Computed values

YbCo2 (space group I41/amd) | PBEsol+SOC (remark: 4f moments left out) | total magnetic moment per atom 0.80 μB per atom
TlTi2(PO4)3 (space group R-3c) | HSE | total magnetic moment per atom 0.00 μB per atom